Calculated properties

DFT-r2SCAN run on MnRuSn₄ (space group I4/mcm) finished: Mn 3d contribution to N(E_F) in states per eV per Mn atom = 0.11, Ru 4d contribution to N(E_F) in states per eV per Ru atom = 0.19, Sn 5s contribution to N(E_F) in states per eV per Sn atom = 0.031, Sn 5p contribution to N(E_F) in states per eV per Sn atom = 0.049
r2SCAN shifted to the HSE06 gap run on NaNpOsO6 (space group P-31c) finished: static index of refraction (electronic only) = 2.39, electronic part of the relative permittivity (ε_el) = 5.71, index of refraction at 589 nm = 2.77, optical anisotropy Δn in the long-wavelength limit = 0.559, birefringence at a wavelength of 589 nm = 0.702, lowest photon energy with direct absorption coefficient α_dir ≥ 1 μm⁻¹ = 2.10 eV
r2SCAN with HSE06 band edges run on disilicon dinitride oxide (space group Cmc2₁), oxygen monovacancy (V_O), in the growth that favours it most (remark: further charges may be stable) finished: defect formation enthalpy with the Fermi energy at midgap = 1.29 eV
DFT-r2SCAN run on Pd9CuGa2 (space group P4/mmm) finished: number of 4p electrons per gallium atom in filled states = 2.0, occupied Ga 4p band centre relative to E_F = -3.93 eV
DFT-HSE06 run on Mo₂Ni (space group I4/mcm) finished: lowest zone-center optical phonon frequency (negative if imaginary) = 134.0 cm⁻¹
DFT-r2SCAN run on bcc tungsten, neutral single vacancy (V_W), W-rich finished: unrelaxed defect formation energy = 3.73 eV, change in total magnetic moment = 0.0 μ_B
DFT-r2SCAN run on ZnInGa2 (space group P21/m) finished: number of 4s electrons per gallium atom in filled states = 1.3, occupied Ga 4s band centre relative to E_F = -5.60 eV, number of 4p electrons per gallium atom in filled states = 2.1, occupied Ga 4p band centre relative to E_F = -3.80 eV
r2SCAN+D3(BJ) run on Sb₂SeTe₂ (space group P2/m) finished: formation energy from the elements = -0.16 eV/atom
DFT-r2SCAN run on Ba₆Mg₇H₂₆ (space group Immm), at 300 K finished: κ_L = 3.6 W/(m·K), isotopically pure lattice thermal conductivity = 3.9 W/(m·K), lattice thermal conductivity at a grain size of 100 nm = 2.4 W/(m·K), phonon thermal diffusivity = 2.2 mm²/s, ρc_v = 1.63 MJ/(m³ K), heat-capacity-weighted anharmonic linewidth (% of frequency) = 2.7
DFT-r2SCAN run on MgCo3Al2 (space group P4/mmm) finished: absorption cross section per unit volume of a small sphere in water from 400 to 700 nm = 23 μm²/μm³, absorption cross section per unit volume of a small sphere in water from 700 to 1350 nm = 6.2 μm²/μm³
DFT-r2SCAN run on ThNi5 (space group P6/mmm) finished: absorption cross section per unit volume of a small sphere in water from 400 to 700 nm = 15 μm²/μm³, absorption cross section per unit volume of a small sphere in water from 700 to 1350 nm = 3.1 μm²/μm³
DFT-PBEsol run on TiNbFe4Sn2 (space group P4/mmm) finished: D_calc = 9.13 g cm⁻³, energy relative to competing phases = 19 meV per atom, Fermi-level density of states = 0.51 per eV per atom
DFT-PBEsol run on Cs₃RbMg₄P₄ (space group I4mm) finished: hole effective mass (harmonic mean over directions) = 0.788 mₑ, CsMgP–RbMgP mixing energy (P4/nmm endmembers as reference) = 2.448 meV per atom
r2SCAN with HSE06 band edges run on strontium gallate (space group P2₁), substitutional silicon impurity at the gallium site (Si_Ga), site 2a at 0.22 0.67 0.72, in the growth that favours it most finished: ΔE_f(q = +1) with the Fermi energy at the VBM = -3.06 eV, ΔE_f(q = 0) with the Fermi energy at the VBM = 1.69 eV, ΔE_f(q = -1) with the Fermi energy at the VBM = 6.95 eV
r2SCAN+rVV10 run on LiBaSbS₃ (space group Pbam) finished: mean Li Bader volume = 3.6 Å3, mean Ba Bader volume = 26.6 Å3, mean Sb Bader volume = 28.6 Å3, mean S Bader volume = 32.5 Å3
DFT (LDA) run on Ba₃Sb₂O₈ (space group R3̄m), +1.2% biaxial strain in the (0001) plane finished: mean atomic volume = 16.9 Å^3/atom
r2SCAN+rVV10 run on C₁₆H₁₂I₂MnN₈ (space group C2/c) finished: energy above the convex hull = 232 meV per atom, atomization energy per atom = 5.05 eV/atom, D_calc = 2.17 g cm⁻³, formation energy E_f calculated with spin–orbit coupling (SOC) = -0.020 eV/atom
DFT-r2SCAN run on 4H-aluminum nitride (space group P6₃mc) finished: formation energy from the elements = -1.62 eV/atom; vs experiment: AlN (wurtzite, P63mc): formation enthalpy -318.4 kJ/mol, or -1.65 eV/atom (300 K)
DFT-r2SCAN run on La2Fe2Co15 (space group R-3m) finished: plasma energy = 3.08 eV, r.m.s. Fermi speed = 2.56 ×10⁵ m/s, interconnect figure of merit ρλ = 18.8 ×10⁻¹⁶ Ω m², ħω_p,min = 3.02 eV, maximum plasma frequency = 3.20 eV, best-axis ρλ = 17.3 ×10⁻¹⁶ Ω m²
PBEsol+SOC run on PtCo₂PdNi₄ (space group Pmmm), -1% uniaxial strain along [100] finished: DOS within ~0.2 eV of E_F = 1.437 states/eV per atom, maximum local spin moment = 1.768 μ_B, highest atom-resolved orbital moment m_L in absolute value = 0.105 μ_B
DFT-r2SCAN run on TiNi₃Li₂ (space group P4/mmm), on the lattice of TiNi3Zn2 finished: mean nearest-neighbour distance = 2.496 angstrom, average distance from the Li site to its 12 nearest neighbors = 2.602 angstrom
DFT-r2SCAN run on Yb₂Pb (space group P6₃/mmc) finished: ρλ product along the least favorable axis = 64.2 ×10⁻¹⁶ Ω m²
BEEF-vdW run on XA-type Fe₂CoSi finished: mean atomic volume = 11.1 Å^3/atom
DFT-r2SCAN run on HoMgSn (space group I4/mmm) finished: dip position in the reflection spectrum = 690 nm, reflectance at the dip = 43 %